First-principles data

Sc4Au4SnGe3 (scandium gold tin germanide) (space group P-43m); PET-OMat-S (machine-learned potential); volume of the unit cell: 255.5 Å³; number of formula units Z: 1; volume per atom: 21.29 Å³